- (001) ordered SrSe$_{0.8}$Te$_{0.2}$ surface in I4/m, #87, film thickness 6.3 Å: hybrid DFT (HSE06) calculated band gap 3.27 eV
- ordered BeTe$_{0.8}$S$_{0.2}$ in P2$_1$, #4: an optimally tuned hybrid with spin-orbit coupling calculated band gap 3.37 eV
- YScZnIn in P42/mmc: hybrid DFT (HSE06) calculated band gap 0.00 eV
- PuTiF6 in P-1: hybrid DFT (HSE06) calculated band gap 3.10 eV
- A-type yttrium sesquioxide: GW (G₀W₀@HSE06) calculated band gap 6.48 eV; vs observed: Y2O3 (Ia-3): band gap 5.6 eV (approximate value)
- AlGa$_2$Ni$_4$Lu in R$\bar{3}$m, #166, -0.5% (10$\bar{1}$0) biaxial strain: hybrid DFT (HSE06) calculated band gap 0.00 eV
- C$_{17}$H$_{16}$N$_2$O$_3$ in P$\bar{1}$, #2: hybrid DFT (HSE06) calculated band gap 1.99 eV
- Ti2MnIn in Cmmm: DFT (PBEsol) (remark: doubtful: it relaxed to a cell whose proportions differ from the given one's by over 8%) calculated band gap 0.00 eV